Computed values

Compound, Symmetry, Functional, Remark, Result
NaCuPtO₄, No. 74, r²SCAN, -, unit cell volume 328.7 Å³; number of atoms in the cell 28
Sr2Nb2O7, C2/m, PET-OMAD-S (machine-learned potential), -, volume of the unit cell (Z = 2) 386.5 Å³
NiMnO2, R-3m, r2SCAN+U, -, unit-cell volume (hexagonal axes) 119.6 Å³; number of atoms in the cell 12
CaAg2Al3, P6/mmm, r2SCAN+rVV10, -, unit cell volume 113.9 Å³; number of formula units Z 1; volume per atom 18.98 Å³
TaRh₅, No. 189, r²SCAN, -, unit cell volume 85.55 Å³; number of formula units Z 1
BaBi2, P21/m, MACE-MPA-0 (machine-learned potential), -, conventional cell volume (6 atoms) 232.0 Å³
CsRbLaRuO6, F-43m, GGA-PBEsol, -, unit cell volume 625.2 Å³; number of formula units Z 4; volume per atom 15.63 Å³
LiCa₄GaAs₄, No. 8, PET-OMat-S (machine-learned potential), -, cell volume 492.8 Å³; number of atoms in the cell 20
YNiIn₂, No. 63, r²SCAN, -, cell volume V 329.4 Å³; number of atoms in the cell 16
HgSiO₃, No. 167, GGA-PBEsol, -, unit cell volume (hexagonal axes) 288.1 Å³; number of atoms in the cell 30
RhCuAl₂, No. 123, GGA-PBE, -, volume of the unit cell (4 atoms) 53.89 Å³
TiSe₂ (titanium diselenide), No. 60, GFN1-xTB (tight binding), doubtful: it relaxed to a cell whose proportions differ from the given one's by over 8%, volume of the unit cell (Z = 4) 239.1 Å³